According to r2SCAN, HgSe2 (space group Fm-3m) has a density of 7.760 g/cm³, a mean distance to the nearest neighbour of 2.921 Å, a lattice constant a of 6.745 Å and a mean distance from the Hg site to its 8 nearest neighbours of 2.921 Å.

At the r2SCAN shifted to the HSE06 gap level, NaPuO₄ (space group P2₁/c) shows a refractive index at long wavelengths of 2.09, an electronic permittivity of 4.38, a refractive index at 589 nm of 2.20, a birefringence at long wavelengths of 0.151, a birefringence at 589 nm of 0.180 and a Abbe number of 13.

According to r2SCAN, SrNi5Si2 (space group Immm) has a width of hyperbolic range of 0.00 eV and a mean interband ε2 from 800 to 2500 nm of 41.

According to r2SCAN+rVV10, Ba₂SnSe₂S₂ (space group P2₁/m) has a rms displacement at 298 K (Ba, a) of 0.121 Å, a rms displacement at 298 K (Ba, b) of 0.137 Å, a rms displacement at 298 K (Ba, c) of 0.104 Å, a rms displacement at 298 K (Sn, a) of 0.103 Å, a rms displacement at 298 K (Sn, b) of 0.110 Å and a rms displacement at 298 K (Sn, c) of 0.107 Å.

At the HSE06 level, Sr4AgAsSeS2 (space group P63/mmc) shows a calculated least direct gap of 1.28 eV, a calculated band gap with spin-orbit coupling of 0.90 eV, a density of 4.51 g/cm³ and an energy above competing phases of 20 meV/atom.

According to r2SCAN, 9R-barium ruthenate has a mean Bader basin volume (Ba) of 22.2 Å³, a mean Bader basin volume (Ru) of 10.3 Å³ and a mean Bader basin volume (O) of 12.2 Å³.

According to r2SCAN, Eu₂MnH₆ (space group Fm3̄m) has a nearest neighbours (Mn–H) of 1.67 Å and a nearest neighbours (Eu–H) of 2.58 Å.

According to r2SCAN, SrTe2 (space group Pa-3) has a density of 4.60 g/cm³, an energy above competing phases of 99 meV/atom and a cohesive energy of 3.37 eV/atom.

According to r2SCAN, PbReO₄Cl (space group Pmn2₁) has a mean Bader charge (Pb) of 1.51 e, a mean Bader charge (Re) of 2.96 e, a mean Bader charge (O) of -0.95 e and a mean Bader charge (Cl) of -0.69 e.

According to HISS, LiZnH₃ (space group R3̄c) has a mean electron effective mass of 0.42 m_e.

According to PBEsol, DyWO₄ (space group Cmmm) has a net magnetic moment of 0.67 μB/atom.

According to r2SCAN, Y₃C₅ (space group P4/mmm) has a formation energy of -0.36 eV/atom.